Simulation summary

- MgZnBe2S4 (space group I-4), temperature: 300, grain: 20: Boltzmann equation in r2SCAN mean lattice thermal conductivity at 300 K by the Boltzmann equation in r2SCAN 16.67 W/(m K), lattice thermal conductivity in its worst direction at 300 K by the Boltzmann equation in r2SCAN 15.37 W/(m K), ratio of the best direction's lattice thermal conductivity to the worst's at 300 K by the Boltzmann equation in r2SCAN 1.13, mean width of the phonons, as a share of their frequency, at 300 K by the Boltzmann equation in r2SCAN 0.69 %, share of the lattice thermal conductivity that is tunnelling between modes at 300 K by the Boltzmann equation in r2SCAN 0.69 %, mean lattice thermal conductivity in r2SCAN at 300 K in grains of 20 nm 3.5 W/(m K)
- Ga2 K1 O4 Rb1 (space group No. 61), temperature: 300: Boltzmann equation in r2SCAN+rVV10 mean lattice thermal conductivity at 300 K by the Boltzmann equation in r2SCAN 1.09 W/(m K), mean width of the phonons, as a share of their frequency, in r2SCAN with dispersion forces at 300 K 6.8 %, share of the lattice thermal conductivity that is tunnelling between modes in r2SCAN with dispersion forces at 300 K 59 %
- Al2 Be1 Ge1 N4 (space group No. 121), temperature: 300: Boltzmann equation in r2SCAN mean lattice thermal conductivity at 300 K by the Boltzmann equation in r2SCAN 86.71 W/(m K), lattice thermal conductivity in r2SCAN at 300 K in the worst direction 85.0 W/(m K), ratio of the best direction's lattice thermal conductivity to the worst's at 300 K by the Boltzmann equation in r2SCAN 1.02, mean width of the phonons, as a share of their frequency, at 300 K by the Boltzmann equation in r2SCAN 0.25 %, share of the lattice thermal conductivity that is tunnelling between modes at 300 K by the Boltzmann equation in r2SCAN 0.29 %
- Ag1 In3 La6 Se14 (space group No. 143), temperature: 300: Boltzmann equation in r2SCAN mean lattice thermal conductivity at 300 K by the Boltzmann equation in r2SCAN 0.55 W/(m K), lattice thermal conductivity in its worst direction at 300 K by the Boltzmann equation in r2SCAN 0.51 W/(m K), ratio of the best direction's lattice thermal conductivity to the worst's at 300 K by the Boltzmann equation in r2SCAN 1.19, mean width of the phonons, as a share of their frequency, in r2SCAN at 300 K 5.0 %, share of the lattice thermal conductivity that is tunnelling between modes in r2SCAN at 300 K 40 %